1. triclinic BiSe2Br4 (#2): r2SCAN+rVV10 volume of the unit cell (14 atoms) 468.3 Å³, volume per atom 33.45 Å³
2. FePt2Be (P4/mmm): r2SCAN meta-GGA volume of the unit cell 50.52 Å³, number of atoms in the cell 4, volume per atom 12.63 Å³
3. chalcopyrite copper aluminum telluride: LAK volume of the unit cell (16 atoms) 461.3 Å³
4. GaAl4P4As (R3m): DFT-LDA volume of the unit cell (hexagonal axes) 612.0 Å³, number of atoms in the cell 30
5. orthorhombic RuPtO4 (#65): DFT (PBEsol) volume of the unit cell (Z = 2) 127.0 Å³, volume per atom 10.58 Å³
6. monoclinic Pd5Ag (#12): SG4 volume of the unit cell 178.1 Å³, number of atoms in the cell 12
7. Ba2AlNbO6 (Fm-3m): N12-SX volume of the unit cell (40 atoms) 503.2 Å³
8. Na2Co3P2Cl2 (C2/c): DFT (PBEsol) volume of the unit cell 599.6 Å³, number of formula units Z 4
9. orthorhombic Ti4N3 (#65): DFT (PBEsol) volume of the unit cell 147.2 Å³, number of atoms in the cell 14, volume per atom 10.52 Å³
10. orthorhombic KPuIrO6 (#74): r2SCAN+U volume of the unit cell 589.7 Å³, number of atoms in the cell 36
11. orthorhombic YAg6Zn6 (#71): r2SCAN meta-GGA volume of the unit cell 430.6 Å³, number of atoms in the cell 26, volume per atom 16.56 Å³
12. NaBa2NH2 (P-3m1): r2SCAN+rVV10 volume of the unit cell 126.3 Å³, number of formula units Z 1
13. cubic manganese disulfide (MnS2) (#205): DFT (PBEsol) volume of the unit cell 160.6 Å³, number of atoms in the cell 12, volume per atom 13.39 Å³
14. IrCuAl2 (P4/mmm): DFT (PBEsol) volume of the unit cell (Z = 1) 52.49 Å³
15. rhombohedral HfZrAsTe2 (#160): r2SCAN+rVV10 volume of the unit cell (hexagonal axes, 15 atoms) 389.7 Å³
16. tetragonal InGa2N3 (#119): DFT (PBEsol) volume of the unit cell (12 atoms) 151.7 Å³
17. monoclinic magnesium sesquicarbide (Mg2C3) (#12): LAK volume of the unit cell 108.8 Å³, number of atoms in the cell 10
18. CaB2O3F2 (C2): r2SCAN meta-GGA volume of the unit cell (Z = 2) 151.8 Å³
19. tetragonal copper monosulfide (CuS) (#131): DFT (PBE) volume of the unit cell 73.50 Å³, number of formula units Z 2, volume per atom 18.37 Å³
20. tetragonal Li3CrF6 (#118): r2SCAN+U volume of the unit cell 196.0 Å³, number of formula units Z 2
21. rhombohedral Pb4GeSeTe4 (#160): DFT (PBEsol) volume of the unit cell (hexagonal axes) 924.9 Å³, number of atoms in the cell 30, volume per atom 30.83 Å³
22. rhombohedral Mg5SSeTe3 (#160): PBEsol+D3(BJ) volume of the unit cell (hexagonal axes, 30 atoms) 853.9 Å³
23. tetragonal CeNCl (#129): r2SCAN meta-GGA volume of the unit cell (6 atoms) 109.0 Å³
24. LaYAl2O6 (R32): revPBE volume of the unit cell (hexagonal axes) 331.4 Å³, number of atoms in the cell 30
25. MoPt2Zn (P4/mmm): HSE12+SOC volume of the unit cell 58.20 Å³, number of atoms in the cell 4
26. NbGe (P63/mmc): TM volume of the unit cell 70.98 Å³, number of formula units Z 2
27. tetragonal CoNiAl2 (#123): EAM (force field) volume of the unit cell (Z = 1) 52.75 Å³
28. tetragonal Pu4PS3 (#139): r2SCAN meta-GGA volume of the unit cell 365.3 Å³, number of atoms in the cell 16
29. monoclinic C6H4N2O (#14): HSE06+D3 volume of the unit cell (52 atoms) 541.7 Å³
30. orthorhombic Cs2AgIBr2 (#36): HSEsol volume of the unit cell (Z = 4) 1160 Å³
31. tetragonal B2NAs (#115): r2SCAN meta-GGA volume of the unit cell (Z = 1) 38.28 Å³
32. orthorhombic SrCa2Ni3O6 (#65): MACE-MPA-0 (machine-learned potential) volume of the unit cell (Z = 2) 303.3 Å³